First-principles data

Q: What does r²SCAN+rVV10 give for Co₅La₁₂S (space group C2/m)?
A: The energy above hull (E_hull) is 125 meV per atom, the cohesive energy E_c is 4.56 eV atom⁻¹, the total DOS at the Fermi energy is 0.73 per eV per atom, the band-structure Sommerfeld coefficient γ_band is 31.0 mJ/(mol K²) and the density is 6.14 g/cm³.

Q: What does r2SCAN give for AlZn₃Hf₂ (space group Pmm2)?
A: The energy above hull (E_hull) is 5 meV per atom, the cohesive energy E_c is 3.81 eV atom⁻¹, the total DOS at the Fermi energy is 0.40 per eV per atom, the band-structure Sommerfeld coefficient γ_band is 5.58 mJ/(mol K²), the density is 9.62 g/cm³ and the formation energy with SOC is -0.355 eV atom⁻¹.

Task: estimate the r²SCAN+rVV10 result for Nb₂Ba₃S₇ (space group I4/mmm).
Answer: energy above hull (E_hull) 16 meV per atom, cohesive energy E_c 5.35 eV atom⁻¹, total DOS at the Fermi energy 0.23 per eV per atom, band-structure Sommerfeld coefficient γ_band 6.4 mJ/(mol K²) and density 4.62 g/cm³

Q: What does r²SCAN+rVV10, quasi-harmonic to first order, at constant pressure, with the electrons' part, if any give for Cu4Mn13Al11Te32 (space group P-4)?
A: The C_P (r²SCAN, T = 300 K) is 1428 J/(mol K).

Q: What does r2SCAN give for ZnNiCa (space group Pnma)?
A: The energy above hull (E_hull) is 35 meV per atom, the cohesive energy E_c is 2.94 eV atom⁻¹, the total DOS at the Fermi energy is 0.44 per eV per atom, the band-structure Sommerfeld coefficient γ_band is 3.12 mJ/(mol K²) and the density is 5.00 g/cm³.

Task: estimate the r²SCAN+rVV10 result for PaMnRbS₃ (space group Cmcm).
Answer: energy above hull (E_hull) 15 meV per atom, cohesive energy E_c 4.96 eV atom⁻¹, total DOS at the Fermi energy 0.11 per eV per atom, band-structure Sommerfeld coefficient γ_band 1.62 mJ/(mol K²), density 5.11 g/cm³ and formation energy with SOC -1.567 eV atom⁻¹

Task: estimate the r²SCAN+U+rVV10 result for CrSr₂O₃Br (space group P4/nmm).
Answer: phonon entropy at 50 K 14.7 J/(mol K), phonon entropy at 100 K 53.2 J/(mol K), phonon entropy at 200 K 125.3 J/(mol K), phonon entropy at 298 K 180.6 J/(mol K), phonon entropy at 600 K 291.2 J/(mol K) and phonon entropy at 1000 K 378.0 J/(mol K)

Task: estimate the r2SCAN result for ZnPtZr₄ (space group I422).
Answer: energy above hull (E_hull) 22 meV per atom, cohesive energy E_c 5.49 eV atom⁻¹, total DOS at the Fermi energy 0.87 per eV per atom, band-structure Sommerfeld coefficient γ_band 12.30 mJ/(mol K²), density 8.61 g/cm³ and formation energy with SOC -0.507 eV atom⁻¹

Task: estimate the r2SCAN result for Ni₃Fe₃B₂ (space group P2₁).
Answer: energy above hull (E_hull) 66 meV per atom, cohesive energy E_c 5.21 eV atom⁻¹, total DOS at the Fermi energy 0.56 per eV per atom, band-structure Sommerfeld coefficient γ_band 10.56 mJ/(mol K²) and density 7.88 g/cm³

Q: What does r2SCAN give for TiRh4Pt4 (space group Cm)?
A: The energy above hull (E_hull) is 39 meV per atom, the cohesive energy E_c is 5.85 eV atom⁻¹, the total DOS at the Fermi energy is 1.02 per eV per atom, the band-structure Sommerfeld coefficient γ_band is 21.69 mJ/(mol K²), the density is 15.76 g/cm³ and the formation energy with SOC is -0.388 eV atom⁻¹.

Task: estimate the PBEsol+DMFT result for MoPb₂O₄ (space group I4/mmm).
Answer: electronic specific heat coefficient C_el/T 10.521 mJ/(mol K²)

Q: What does r2SCAN give for Pt₉FeTa₂ (space group P4/mmm)?
A: The energy above hull (E_hull) is 37 meV per atom, the cohesive energy E_c is 6.56 eV atom⁻¹, the total DOS at the Fermi energy is 0.15 per eV per atom, the band-structure Sommerfeld coefficient γ_band is 4.2 mJ/(mol K²), the density is 19.56 g/cm³ and the formation energy with SOC is -0.568 eV atom⁻¹.

Task: estimate the r2SCAN result for Rh₂CoScB (space group P4/mmm).
Answer: energy above hull (E_hull) 51 meV per atom, cohesive energy E_c 5.81 eV atom⁻¹, total DOS at the Fermi energy 0.28 per eV per atom, band-structure Sommerfeld coefficient γ_band 3.30 mJ/(mol K²) and density 8.18 g/cm³

Experiment gives Pd2LaSb2 (CaBe2Ge2 type, P4/nmm) a Sommerfeld coefficient of 6.9 mJ/(mol K²) (polycrystal, specific heat).
Task: estimate the r2SCAN result for Pd₂LaSb₂ (space group I4/mmm).
Answer: energy above hull (E_hull) 39 meV per atom, cohesive energy E_c 4.36 eV atom⁻¹, total DOS at the Fermi energy 0.31 per eV per atom, band-structure Sommerfeld coefficient γ_band 3.70 mJ/(mol K²), density 8.56 g/cm³ and formation energy with SOC -0.910 eV atom⁻¹

Q: What does r2SCAN give for Ga₃NbTi₄ (space group I4/mcm)?
A: The energy above hull (E_hull) is 11 meV per atom, the cohesive energy E_c is 4.70 eV atom⁻¹, the total DOS at the Fermi energy is 0.67 per eV per atom, the band-structure Sommerfeld coefficient γ_band is 12.56 mJ/(mol K²) and the density is 6.24 g/cm³.

Q: What does r2SCAN give for Cu₃Pt₄Mn₂ (space group C2/m)?
A: The energy above hull (E_hull) is 33 meV per atom, the cohesive energy E_c is 4.95 eV atom⁻¹, the total DOS at the Fermi energy is 0.34 per eV per atom, the band-structure Sommerfeld coefficient γ_band is 7.29 mJ/(mol K²), the density is 14.39 g/cm³ and the formation energy with SOC is -0.395 eV atom⁻¹.

Q: What does r²SCAN+rVV10 give for ordered InSb₀.₂₅As₀.₇₅ (space group P4̄3m)?
A: The energy above hull (E_hull) is 18 meV per atom, the cohesive energy E_c is 3.12 eV atom⁻¹, the total DOS at the Fermi energy is 0.002 per eV per atom, the band-structure Sommerfeld coefficient γ_band is 0.008 mJ/(mol K²), the density is 5.63 g/cm³ and the formation energy with SOC is -0.304 eV atom⁻¹.

Q: What does r2SCAN give for Al₃Ag₈La₃ (space group C2/m)?
A: The energy above hull (E_hull) is 30 meV per atom, the cohesive energy E_c is 3.56 eV atom⁻¹, the total DOS at the Fermi energy is 0.59 per eV per atom, the band-structure Sommerfeld coefficient γ_band is 19.3 mJ/(mol K²) and the density is 7.49 g/cm³.

Q: What does r2SCAN give for Zn₂Ir₇Sr₃ (space group R3̄m)?
A: The energy above hull (E_hull) is 0.0 meV per atom, the cohesive energy E_c is 5.21 eV atom⁻¹, the total DOS at the Fermi energy is 0.65 per eV per atom, the band-structure Sommerfeld coefficient γ_band is 18.2 mJ/(mol K²), the density is 13.24 g/cm³ and the formation energy with SOC is -0.362 eV atom⁻¹.

Q: What does r2SCAN give for SrGa (space group Cmcm)?
A: The energy above hull (E_hull) is 57 meV per atom, the cohesive energy E_c is 2.76 eV atom⁻¹, the total DOS at the Fermi energy is 0.86 per eV per atom, the band-structure Sommerfeld coefficient γ_band is 4.08 mJ/(mol K²) and the density is 4.16 g/cm³.

Task: estimate the r2SCAN result for GaSc₃O (space group C2/c).
Answer: energy above hull (E_hull) 86 meV per atom, cohesive energy E_c 5.11 eV atom⁻¹, total DOS at the Fermi energy 0.40 per eV per atom, band-structure Sommerfeld coefficient γ_band 4.75 mJ/(mol K²) and density 4.11 g/cm³

Task: estimate the r2SCAN result for ThLa₂S₅ (space group Pnma).
Answer: heat capacity at constant volume (50 K) 55.2 J/(mol K), heat capacity at constant volume (100 K) 120.8 J/(mol K), heat capacity at constant volume (200 K) 172.0 J/(mol K), heat capacity at constant volume (298 K) 186.4 J/(mol K), heat capacity at constant volume (600 K) 196.0 J/(mol K) and heat capacity at constant volume (1000 K) 198.4 J/(mol K)

Task: estimate the r2SCAN result for Ga₂CuPtCa (space group I4̄m2).
Answer: energy above hull (E_hull) 70 meV per atom, cohesive energy E_c 4.08 eV atom⁻¹, total DOS at the Fermi energy 0.46 per eV per atom, band-structure Sommerfeld coefficient γ_band 5.40 mJ/(mol K²), density 8.00 g/cm³ and formation energy with SOC -0.602 eV atom⁻¹

Task: estimate the r²SCAN+rVV10 result for ordered GeTe₀.₈₇₅Se₀.₁₂₅ (space group R3m).
Answer: heat capacity at constant volume (50 K) 25.2 J/(mol K), heat capacity at constant volume (100 K) 40.4 J/(mol K), heat capacity at constant volume (200 K) 47.2 J/(mol K), heat capacity at constant volume (298 K) 48.6 J/(mol K), heat capacity at constant volume (600 K) 49.6 J/(mol K) and heat capacity at constant volume (1000 K) 49.8 J/(mol K)

Q: What does r2SCAN give for Ir₁₃Ni₃ (space group Amm2)?
A: The energy above hull (E_hull) is 80 meV per atom, the cohesive energy E_c is 6.59 eV atom⁻¹, the total DOS at the Fermi energy is 1.09 per eV per atom, the band-structure Sommerfeld coefficient γ_band is 41.0 mJ/(mol K²), the density is 20.27 g/cm³ and the formation energy with SOC is 0.065 eV atom⁻¹.

Q: What does r2SCAN give for InZnSc (space group P6₃/mmc)?
A: The energy above hull (E_hull) is 43 meV per atom, the cohesive energy E_c is 3.07 eV atom⁻¹, the total DOS at the Fermi energy is 0.55 per eV per atom, the band-structure Sommerfeld coefficient γ_band is 3.90 mJ/(mol K²) and the density is 6.30 g/cm³.

Task: estimate the r2SCAN result for LaSr₇ (space group Fm3̄m).
Answer: energy above hull (E_hull) 63 meV per atom, cohesive energy E_c 2.00 eV atom⁻¹, total DOS at the Fermi energy 0.83 per eV per atom, band-structure Sommerfeld coefficient γ_band 15.68 mJ/(mol K²) and density 2.86 g/cm³

Q: What does r2SCAN give for SnIn₄Mg₇ (space group P3̄m1)?
A: The energy above hull (E_hull) is 87 meV per atom, the cohesive energy E_c is 2.15 eV atom⁻¹, the total DOS at the Fermi energy is 0.39 per eV per atom, the band-structure Sommerfeld coefficient γ_band is 11.0 mJ/(mol K²), the density is 4.43 g/cm³ and the formation energy with SOC is -0.079 eV atom⁻¹.

Q: What does PBEsol+DMFT give for the (0001) surface of rhombohedral Ni3Se2 (space group R32) (4.7 Å film)?
A: The electronic specific heat coefficient C_el/T is 33.810 mJ/(mol K²).

Task: estimate the r2SCAN result for SnPdTi₂ (space group I4/mmm).
Answer: energy above hull (E_hull) 5 meV per atom, cohesive energy E_c 4.70 eV atom⁻¹, total DOS at the Fermi energy 0.68 per eV per atom, band-structure Sommerfeld coefficient γ_band 6.36 mJ/(mol K²), density 7.72 g/cm³ and formation energy with SOC -0.521 eV atom⁻¹

Task: estimate the r2SCAN result for CuAu-ordered GaAs₀.₅P₀.₅.
Answer: heat capacity at constant volume (50 K) 11.0 J/(mol K), heat capacity at constant volume (100 K) 25.4 J/(mol K), heat capacity at constant volume (200 K) 40.0 J/(mol K), heat capacity at constant volume (298 K) 45.0 J/(mol K), heat capacity at constant volume (600 K) 48.6 J/(mol K) and heat capacity at constant volume (1000 K) 49.4 J/(mol K)

Q: What does r²SCAN+U give for ScCoSr₃O₆ (space group R3̄c)?
A: The heat capacity at constant volume (50 K) is 29 J/(mol K), the heat capacity at constant volume (100 K) is 89 J/(mol K), the heat capacity at constant volume (200 K) is 177 J/(mol K), the heat capacity at constant volume (298 K) is 220 J/(mol K), the heat capacity at constant volume (600 K) is 258 J/(mol K) and the heat capacity at constant volume (1000 K) is 268 J/(mol K).